First-principles data

Within PBEsol, Pt (space group Fm-3m) is found to have a conventional cell volume of 60.08 Å³, a number of atoms in the cell of 4 and a volume per atom of 15.02 Å³.
Within HSE06, Nb4W (space group C2/m) is found to have a unit cell volume (10 atoms) of 173.1 Å³ and a volume per atom of 17.31 Å³.
Within r²SCAN, ZnSr4O5 (space group I4/mmm) is found to have a unit cell volume of 318.6 Å³ and a number of formula units Z of 2.
Within r2SCAN+rVV10, RbLiMnTe2 (space group I-4m2) is found to have a volume of the conventional unit cell (Z = 2) of 300.8 Å³.